Simulation summary

We ran PET-OMat-S (machine-learned potential) on Zn3Cd5Hg2Se2Te8 (space group Pm) and found that its volume of the conventional unit cell (20 atoms) is 661.0 Å³ and its volume per atom is 33.05 Å³.
We ran LDA on IrCoTi$_{2}$As$_{2}$ (space group P$\bar{4}$m2, No. 115) and found that its unit cell volume is 91.20 Å³ and its number of atoms in the cell is 6.
When Ir$_{3}$Si$_{5}$ (space group P2$_{1}$/c, No. 14) is calculated with r2SCAN, the volume of the conventional unit cell is 945.9 Å³, the number of formula units Z is 8 and the volume per atom is 14.78 Å³.
We ran r2SCAN on CsBa2TlI6 (space group R3) and found that its conventional cell volume (hexagonal axes, 30 atoms) is 1666 Å³ and its volume per atom is 55.54 Å³.
We ran PBEsol on Al$_{2}$CuRu (space group P4/mmm, No. 123) and found that its unit cell volume is 52.27 Å³, its number of atoms in the cell is 4 and its volume per atom is 13.07 Å³.
When YTaO4 (space group I-4m2) is calculated with LDA, the unit cell volume is 171.7 Å³ and the number of atoms in the cell is 12.
When gamma-brass Cd$_{8}$Au$_{5}$ is calculated with r2SCAN, the cell volume is 1000 Å³ and the number of atoms in the cell is 52.
We ran PET-OMAD-S (machine-learned potential) on GeSbCl (space group P3m1, No. 156) (remark: doubtful: it relaxed to a cell whose proportions differ from the given one's by over 8%) and found that its volume of the conventional unit cell is 75.03 Å³, its number of atoms in the cell is 3 and its volume per atom is 25.01 Å³.
We ran r2SCAN+rVV10 on SrAl$_{2}$O$_{4}$ (strontium aluminate) (space group P2$_{1}$, No. 4) and found that its volume of the unit cell is 378.8 Å³ and its number of atoms in the cell is 28.
When Cu$_{2}$Ba$_{3}$O$_{5}$ (space group Immm, No. 71) is calculated with r2SCAN+rVV10, the cell volume (Z = 2) is 320.2 Å³ and the volume per atom is 16.01 Å³.
We ran WC on ordered Cd$_{0.5}$Zn$_{0.5}$S (space group P$\bar{4}$m2, No. 115) and found that its cell volume (4 atoms) is 87.35 Å³.
We ran r2SCAN+U on NiO(OH) (nickel oxyhydroxide) (space group Cm, No. 8) and found that its conventional cell volume (8 atoms) is 65.68 Å³.
When HgCo5O8 (space group F-43m) is calculated with PBE+U, the unit cell volume is 580.2 Å³ and the number of formula units Z is 4.
When BNH$_{5}$Br (space group Cmc2$_{1}$, No. 36) is calculated with rev-vdW-DF2, the volume of the conventional unit cell (32 atoms) is 342.6 Å³.
When Ni$_{3}$O$_{5}$H$_{4}$ (space group P$\bar{3}$m1, No. 164) is calculated with r2SCAN+U+rVV10, the unit-cell volume (Z = 1) is 94.56 Å³.
We ran r2SCAN+D3(BJ)-ATM on Mg3ZnO4 (space group Pm) and found that its conventional cell volume (8 atoms) is 93.64 Å³.
We ran OFR2 on Pt$_{6}$ZnMg (space group Fm$\bar{3}$m, No. 225) and found that its cell volume V is 473.4 Å³ and its number of formula units Z is 4.
We ran r2SCAN on LiRbSe (space group F$\bar{4}$3m, No. 216) and found that its unit cell volume (12 atoms) is 399.9 Å³.
We ran BLYP+D3 on ZnCd$_{3}$O$_{4}$ (space group Cmmm, No. 65) and found that its volume of the unit cell is 210.6 Å³ and its number of formula units Z is 2.
When ordered Cs$_{0.5}$Rb$_{0.5}$F (space group R$\bar{3}$m, No. 166) is calculated with PBE, the unit-cell volume (hexagonal axes) is 312.8 Å³, the number of atoms in the cell is 12 and the volume per atom is 26.07 Å³.
We ran r2SCAN on MgBaSbF (space group P4/nmm, No. 129) and found that its unit-cell volume is 208.7 Å³ and its number of atoms in the cell is 8.
When Bi$_{3}$SbS$_{4}$Te$_{2}$ (space group Cm, No. 8) is calculated with HSE06+D3(BJ), the cell volume is 531.0 Å³ and the number of formula units Z is 2.
We ran PET-OMAD-S (machine-learned potential) on B$_{3}$AlP$_{2}$Sb$_{2}$ (space group Amm2, No. 38) and found that its unit cell volume (16 atoms) is 264.9 Å³.
We ran optB86b-vdW on Sn$_{2}$NiInPd (space group P3m1, No. 156) and found that its unit cell volume (5 atoms) is 98.87 Å³.
We ran PBEsol on ordered Al$_{0.5}$Ga$_{0.5}$P (space group Cm, No. 8) and found that its volume of the conventional unit cell is 486.9 Å³, its number of atoms in the cell is 24 and its volume per atom is 20.29 Å³.
We ran r2SCAN on Nb$_{3}$TiTe$_{2}$Se$_{4}$ (space group C222$_{1}$, No. 20) and found that its cell volume V is 890.8 Å³ and its number of formula units Z is 4.
When In$_{5}$Cu$_{2}$Sc$_{4}$ (space group P2/m, No. 10) is calculated with r2SCAN, the unit cell volume is 228.4 Å³ and the number of atoms in the cell is 11.
When Ca2FeSi3 (space group P6/mmm) is calculated with PBE, the volume of the conventional unit cell (12 atoms) is 312.4 Å³.
We ran HSE06 on SnZnLi$_{2}$O$_{4}$ (space group P2/m, No. 10) and found that its conventional cell volume is 79.44 Å³, its number of atoms in the cell is 8 and its volume per atom is 9.930 Å³.
When GaScCa$_{2}$O (space group P4/mmm, No. 123) is calculated with r2SCAN, the unit cell volume (5 atoms) is 97.95 Å³.
When LiPdSn2 (space group Fm-3m) is calculated with LDA, the cell volume (Z = 4) is 289.3 Å³.
When K2MnCl4Br2 (space group I4/mmm) is calculated with MACE-MPA-0 (machine-learned potential), the cell volume (18 atoms) is 524.8 Å³.